[r2SCAN] Ba2Lu2O5 in P4/mmm: cell volume V (9 atoms) = 154.5 Å³
[PBEsol] Nb8Ni3Pd in C2/m: cell volume V (Z = 2) = 370.0 Å³